Computed values

At the DFT (r2SCAN) level, orthorhombic PtSiP (#61) shows a m<sub>e</sub>* of 1.10 m_e.
According to DFT (r2SCAN), orthorhombic Sr<sub>2</sub>PN<sub>3</sub> (#63) has a m<sub>e</sub>* of 0.73 m_e.
According to r2SCAN+rVV10, monoclinic C<sub>7</sub>H<sub>3</sub>BrFNO<sub>3</sub> (#4) has a m<sub>e</sub>* of 6.90 m_e.
At the DFT (r2SCAN) level, Sr3HgPtO6 (R-3c) shows a m<sub>e</sub>* of 0.50 m_e.
According to r2SCAN+rVV10, hexagonal SmCsS<sub>2</sub> (#194) has a m<sub>e</sub>* of 0.52 m_e.
At the DFT (r2SCAN) level, monoclinic PtLiNaO<sub>3</sub> (#11) shows a m<sub>e</sub>* of 1.90 m_e.
At the r2SCAN+rVV10 level, triclinic PtI<sub>4</sub>O<sub>12</sub> (#2) shows a m<sub>e</sub>* of 1.90 m_e.
According to r2SCAN+rVV10, monoclinic NpY<sub>2</sub>Na<sub>3</sub>Se<sub>6</sub> (#12) has a m<sub>e</sub>* of 0.52 m_e.
According to r2SCAN+rVV10, trigonal NdCaCsBr<sub>6</sub> (#163) has a m<sub>e</sub>* of 8.90 m_e.
According to DFT (r2SCAN), tetragonal ordered BaZr<sub>0.5</sub>Ti<sub>0.5</sub>O<sub>3</sub> (#123) (m/n superlattice, m = 1, n = 1) (remark: doubtful) has a m<sub>e</sub>* of 0.75 m_e.
According to DFT (r2SCAN), rhombohedral NbScCaBaO<sub>6</sub> (#146) (remark: doubtful) has a m<sub>e</sub>* of 1.59 m_e.
According to r2SCAN+rVV10, Tl5At2F3 (C2/m) has a m<sub>e</sub>* of 0.64 m_e.
At the DFT (r2SCAN) level, monoclinic OsCs<sub>2</sub>H<sub>7</sub> (#15) shows a m<sub>e</sub>* of 17.00 m_e.
According to HSE12, tetragonal HgAg<sub>2</sub>GeSe<sub>4</sub> (#121) has a m<sub>e</sub>* of 0.09 m_e.
According to DFT (PBEsol), monoclinic Ga<sub>3</sub>Al<sub>3</sub>S<sub>6</sub>TeSe<sub>2</sub> (#8) (biaxially strained by +3% in the (001) plane) has a m<sub>e</sub>* of 0.22 m_e.
At the r2SCAN+rVV10 level, orthorhombic CaBi<sub>2</sub>O<sub>7</sub>B<sub>2</sub> (#62) shows a m<sub>e</sub>* of 0.58 m_e.